DFT results

At the DFT (r2SCAN) level, Sr2AlNbO6 in Fm-3m shows a cell volume (40 atoms) of 472.4 Å³ and a volume per atom of 11.81 Å³.
According to DFT-PBE, the indium aluminum antimonide In₆AlSb₇ in R3 has a cell volume (hexagonal axes, Z = 3) of 1490 Å³.
At the rev-vdW-DF2 level, TiNbSnS6 in P-31c shows a cell volume of 375.7 Å³ and a number of atoms in the cell of 18.
According to hybrid DFT (HSE06), the indium aluminum gallium arsenide InAl₂Ga₂As₅ in Imm2 has a cell volume (20 atoms) of 478.7 Å³.
According to DFT (r2SCAN), Cs₂ZnGeCl₆ in Fm3̄m (remark: doubtful: two programs disagree under PBEsol) has a cell volume (40 atoms) of 1091 Å³.
At the r²SCAN+rVV10 level, Nb5Mo in Cmmm shows a cell volume of 208.9 Å³, a number of atoms in the cell of 12 and a volume per atom of 17.41 Å³.
At the hybrid DFT (HSE06) level, HgMg₂ZnSeTe₃ in Amm2 shows a cell volume of 498.1 Å³, a number of atoms in the cell of 16 and a volume per atom of 31.13 Å³.
According to DFT-PBE, MnHgPI in P3m1 has a cell volume (Z = 1) of 106.5 Å³.
According to DFT (r2SCAN), In5GaP4As2 in P1 has a cell volume (Z = 1) of 307.5 Å³.
At the SevenNet-l3i5 (machine-learned potential) level, Hf₃Ti₃Ru₄Ir₂ intermetallic in P4/mmm shows a cell volume (12 atoms) of 194.6 Å³.
According to PET-MAD-S 1.6 (machine-learned potential), Hf₃ZrSi₂N₂ in Pm has a cell volume of 119.2 Å³ and a number of formula units Z of 1.
According to DFT-PBE, the indium gallium arsenide In₃GaAs₄ in Amm2 has a cell volume of 455.1 Å³, a number of formula units Z of 2 and a volume per atom of 28.44 Å³.
At the PET-MAD-S 1.6 (machine-learned potential) level, RbCdIrIBr₃Cl₂ in P1 shows a cell volume of 303.8 Å³, a number of formula units Z of 1 and a volume per atom of 33.75 Å³.
At the DFT (r2SCAN) level, the scandium gallium silicide Sc₃Ga₃Si in Imm2 shows a cell volume of 264.7 Å³ and a number of atoms in the cell of 14.
According to HSE12s+SOC, the zirconium molybdenum tin sulfide ZrMoSn₂S₈ in C2/m has a cell volume (Z = 2) of 552.4 Å³.
At the DFT-PBEsol level, SrCu4P2 in R-3m shows a cell volume (hexagonal axes, 21 atoms) of 319.3 Å³ and a volume per atom of 15.21 Å³.